Calculated properties

We ran r2SCAN with HSE06 band edges on the Be_B defect in Ba₂MgB₂O₆ (space group #166) (in the growth regime where the defect forms most readily) (remark: further charges may be stable) and found that its E_form at the VBM (q = +1) is 2.15 eV, its E_form at the VBM (q = 0) is 1.50 eV and its E_form at the VBM (q = -1) is 2.83 eV.
When the Te_Bi defect in BiSbTe₃ (space group #10) (in the growth regime where the defect forms most readily) is calculated with r2SCAN+rVV10 with HSE06 band edges (remark: further charges may be stable), the E_form at the VBM (q = +1) is 0.32 eV, the E_form at the VBM (q = 0) is 0.77 eV and the E_form at the VBM (q = -1) is 1.05 eV.